Compound & Space group & Method & Result \\
\hline
triclinic AlFO$_2$Sr & P1, No. 1 & DFT (r2SCAN) & volume of the unit cell 1156 Å³; number of formula units Z 16 \\
tetragonal CuNbRu & I4mm, No. 107 & PET-MAD-S 1.6 (machine-learned potential) & volume of the unit cell (6 atoms) 86.99 Å³ \\
rhombohedral N$_8$Si$_3$Zr$_3$ & R$\bar{3}$m, No. 166 & PET-OMat-S+D3(BJ) (machine-learned potential) & volume of the unit cell (hexagonal axes) 456.6 Å³; number of atoms in the cell 42; volume per atom 10.87 Å³ \\
orthorhombic CoPd & Pmmn, No. 59 & DFT-PBEsol & volume of the unit cell (Z = 2) 50.71 Å³; volume per atom 12.68 Å³ \\
monoclinic IrZn2Sb & No. 8 & r²SCAN+rVV10 & volume of the unit cell (160 atoms) 2746 Å³ \\
tetragonal Fe$_4$Ge$_6$Mg & I$\bar{4}$2m, No. 121 & DFT (r2SCAN) & volume of the unit cell (22 atoms) 335.5 Å³; volume per atom 15.25 Å³ \\
monoclinic BiInS$_3$ & P2$_1$/m, No. 11 & DFT (r2SCAN) & volume of the unit cell (10 atoms) 257.8 Å³ \\
rhombohedral Pb$_4$S$_4$SnTe & R3m, No. 160 & r²SCAN+rVV10 & volume of the unit cell (hexagonal axes) 816.6 Å³; number of atoms in the cell 30 \\
orthorhombic HfZn$_3$ & Cmcm, No. 63 & DFT (r2SCAN) & volume of the unit cell 251.2 Å³; number of formula units Z 4 \\
λ-BO$_3$Pr & - & DFT (r2SCAN) & volume of the unit cell (20 atoms) 240.6 Å³ \\
cubic O$_3$SrTi & - & PBE+U & volume of the unit cell 62.16 Å³; number of formula units Z 1 \\
orthorhombic Cu$_2$HgS$_2$SnTe$_2$ & Fmm2, No. 42 & r²SCAN+rVV10 & volume of the unit cell (Z = 4) 806.4 Å³ \\
orthorhombic BiO$_4$Ta & Cmmm, No. 65 & MACE-MPA-0+D3(BJ) (machine-learned potential) & volume of the unit cell (Z = 2) 172.0 Å³ \\
tetragonal I$_4$K$_2$Sr & I$\bar{4}$2d, No. 122 & r²SCAN+rVV10 & volume of the unit cell (28 atoms) 1100 Å³; volume per atom 39.29 Å³ \\
Ag2In & I41/amd & PET-OMat-S (machine-learned potential) & volume of the unit cell (24 atoms) 471.2 Å³ \\
cubic AlBaLaO$_6$Ti & F$\bar{4}$3m, No. 216 & DFT (r2SCAN) & volume of the unit cell 472.4 Å³; number of formula units Z 4; volume per atom 11.81 Å³ \\
orthorhombic NO$_5$Pu & Imm2, No. 44 & r²SCAN+rVV10 & volume of the unit cell 196.3 Å³; number of atoms in the cell 14; volume per atom 14.02 Å³ \\
SrPbTe2 & R-3m & DFT-PBEsol & volume of the unit cell (hexagonal axes) 419.9 Å³; number of atoms in the cell 12 \\
orthorhombic B$_2$FeNi & Pmn2$_1$, No. 31 & revPBE & volume of the unit cell (8 atoms) 64.18 Å³; volume per atom 8.022 Å³ \\
rhombohedral Ag$_2$Cl$_6$PbSr & R$\bar{3}$, No. 148 & r²SCAN+rVV10 & volume of the unit cell (hexagonal axes, Z = 3) 851.7 Å³; volume per atom 28.39 Å³ \\
cubic S$_4$SnSr$_3$ & Pm$\bar{3}$m, No. 221 & DFT (r2SCAN) & volume of the unit cell (Z = 1) 215.0 Å³ \\
trigonal VReS3Te & No. 156 & PBE+D3(BJ) & volume of the unit cell 112.6 Å³; number of atoms in the cell 6; volume per atom 18.77 Å³ \\
K2AgAsSeS3 & Cm & DFT (r2SCAN) & volume of the unit cell (16 atoms) 436.6 Å³ \\
trigonal HfPt$_2$SSe$_5$ & P3m1, No. 156 & vdW-DF3-opt1 & volume of the unit cell 193.0 Å³; number of atoms in the cell 9 \\